DFT results

According to r2SCAN+rVV10, K10O3I4 in I4/mmm has an average QTAIM atomic volume of K of 22.0 Å^3, an average QTAIM atomic volume of O of 21.5 Å^3 and an average QTAIM atomic volume of I of 59.4 Å^3.
According to HSE06, a nitrogen dopant on an oxygen site (site 1 of 3) in Sr4Fe4O11 in Cmmm (1 in 22) (remark: not the ground state) has a N(E) within ~0.4 eV of EF of 0.002 states/eV per atom, a total spin magnetic moment of the cell of 35 μB and a maximum local spin moment of 4.089 μB.
According to HSE06 with spin–orbit coupling, mobile holes (h⁺) in Cs2PbO3 in Cmcm has a (PF/τ)_max (900 K) of 20 ×10¹⁰ W/(m K² s).
At the r2SCAN level, SnSiO3 in P2/c shows a b-axis hole effective mass of 1.8 m_0 and a m*h,∥c of 3.8 m_0.
At the r2SCAN shifted to the HSE06 gap level, LiCdInO3 in P2_1/m shows a static refractive index n(0) of 2.01, an optical permittivity ε_opt of 4.05, a RI at 589 nm of 2.08, a Δn (long-wavelength limit) of 0.035, a birefringence value (Δn) at λ = 589 nm of 0.034 and a direct absorption onset at α = 1 μm⁻¹ of 2.92 eV.
According to r2SCAN, CdCo2S3 in Cc has a heat of formation of -0.58 eV/atom.
At the r2SCAN+U level, BiFe2SnO6 in P1 shows a calculated minimum direct band gap of 1.82 eV and a calculated Eg (with SOC) of 1.10 eV.
At the r2SCAN level, TiFePtGa in F-43m shows a density of states at the Fermi level of 0.33 per eV per atom.
At the r2SCAN level, Ba2BiCmO6 in P2_1/c shows a mean Bader charge on barium atoms of 1.59 e, a mean Bader charge on bismuth atoms of 2.53 e, a ⟨q_Bader⟩(Cm) of 2.10 e and a mean Bader charge on oxygen atoms of -1.30 e.
According to r2SCAN, In6TeO12 in R-3 has a calculated electronic band gap of 1.92 eV.
According to PBEsol, ordered Cs0.75K0.25I in Cmmm has a mean electronic dielectric constant ε∞ of 2.897 and a direction-averaged n(0) of 1.702.
At the r2SCAN+rVV10 level, Cs2Ac2NpSe6 in C2/m shows a VB1–VB2 splitting in the spin channel of the VBM of 0.03 eV.
At the r2SCAN level, Pt2NiGe in Fmmm shows a CIE L* of 81, a CIE 1976 a* coordinate of 0.00, a b* value of 2 and a CIELAB chroma of 2.
According to r2SCAN, Ca2Fe5B4 in Fmmm has a Fe 3d orbital occupancy per atom of 6.8, an occupied Fe 3d band centre relative to EF of -2.39 eV, a B 2p orbital occupancy per atom of 2.8 and an occupied B 2p band centre relative to EF of -3.24 eV.
According to r2SCAN, YZr3Zn4 in R-3m has a plasma frequency ωp of 2.72 eV, a square root of the mean-square Fermi velocity of 2.96 ×10⁵ m/s, a ρ0 × λ of 20.8 ×10⁻¹⁶ Ω m², a minimum plasma energy ħω_p of 2.55 eV, a ħω_p (max) of 3.04 eV and a resistivity × MFP along the best axis of 17.7 ×10⁻¹⁶ Ω m².
At the r2SCAN level, Zr4Cu2In5 in P2/m shows a Zr-4d N(EF) per eV per Zr atom of 1.25, a Cu-3d N(EF) per eV per Cu atom of 0.23, an In-5s N(EF) per eV per In atom of 0.029 and an In-5p N(EF) per eV per In atom of 0.28.
At the r2SCAN level, Sr4ZnGa3 in Imm2 shows a volume of 31.1 Å³ per atom.
At the r2SCAN level, YCuSe2 in P2/m shows a hole effective mass mh* harmonically averaged over directions of 0.391 m_0.
At the r2SCAN level, Ba4Mg(CN2)4F2 in P2_1/c shows a square root of the per-axis mean-square displacement (MSD) of Ba at 0 K of 0.039 angstrom, a square root of the per-axis mean-square displacement (MSD) of Mg at 0 K of 0.055 angstrom, a square root of the per-axis mean-square displacement (MSD) of C at 0 K of 0.058 angstrom, a square root of the per-axis mean-square displacement (MSD) of N at 0 K of 0.069 angstrom and a square root of the per-axis mean-square displacement (MSD) of F at 0 K of 0.066 angstrom.
At the PET-MAD-S 1.6 (machine-learned potential) level, Zr3CuAl3Si2 in P-62m shows a volume of 16.6 Å³ per atom.
According to HSE06, Sr2NF in I41/amd has a calculated electronic band gap of 2.00 eV.
At the r2SCAN level, MgZn(TeO3)2 in C2/c shows a heat of formation of -1.55 eV/atom.
At the r2SCAN level, Li7USe6 in R3 shows a hull distance of 21 meV atom⁻¹, an atomisation energy per atom of 3.67 eV/atom, a mass density of 4.21 g/cm3 and an energy of formation including the spin-orbit interaction of -1.416 eV/atom.
At the r2SCAN+rVV10 level, Tl4HgBr6 in P4/mnc shows an isochoric specific heat capacity (298 K) of 0.181 J/(g K).